crystal; symmetry; method; remark; result
yttrium tantalate (YTaO4); #115; PBEsol; doubtful; "cell volume V (Z = 1) 67.40 Å³; volume per atom 11.23 Å³"
LiKHgTe; #216; r²SCAN; -; "unit-cell volume (Z = 4) 473.6 Å³; volume per atom 29.60 Å³"
ZrTiTa2Ge2; #107; r²SCAN; -; "conventional cell volume 214.7 Å³; number of formula units Z 2"
HfTiSn2S4Se4; #1; r2SCAN+D3(BJ); -; "unit cell volume 285.5 Å³; number of formula units Z 1; volume per atom 23.79 Å³"
Al3P2As; #44; MS0; -; conventional cell volume (Z = 2) 256.7 Å³
CsNaSe; F-43m; MACE-MPA-0 (machine-learned potential); -; "unit-cell volume (12 atoms) 506.8 Å³; volume per atom 42.23 Å³"
CaEu2H5Br; #160; r²SCAN; -; unit-cell volume (hexagonal axes, 27 atoms) 420.4 Å³
Co2ZnSn; Fm-3m; r2SCAN+rVV10; -; unit-cell volume (16 atoms) 209.4 Å³
Sn3Ge5; R3m; PBEsol; -; "volume of the unit cell (hexagonal axes) 654.0 Å³; number of formula units Z 3"
PtPdAgZn; #47; PBEsol; -; "unit cell volume (Z = 1) 59.25 Å³; volume per atom 14.81 Å³"
In2Al3As3P2; #44; PBEsol; -; "volume of the conventional unit cell (20 atoms) 474.4 Å³; volume per atom 23.72 Å³"
Al2TiO5; Cc; r2SCAN+rVV10; -; "conventional cell volume 297.0 Å³; number of formula units Z 4; volume per atom 9.280 Å³"